First-principles data

Q: What does MS-PBEl give for lanthanum tantalum oxide (LaTaO4) (space group Cmc21, no. 36) (remark: doubtful: it includes the strain energy of another functional's geometry)?
A: The energy relative to the Pbca structure is -10.89 meV/atom.